Computed values

Cu2O (Pn-3m), chlorine–magnesium defect pair (Cl_{O}–Mg_{Cu}) / r2SCAN (remark: Cl_O–Mg_Cu(0) can rearrange into a lower defect; Cl_O–Mg_Cu can rearrange into a lower defect) / (+/0) charge transition level above the VBM -0.07 eV / acceptor ionization energy (0/-) 0.95 eV
wurtzite GaN, oxygen–tin defect pair (O_{N}–Sn_{Ga}) / HSE06 / (2+/0) charge transition level above the VBM 2.45 eV / (2+/0) charge transition level below the CBM 0.75 eV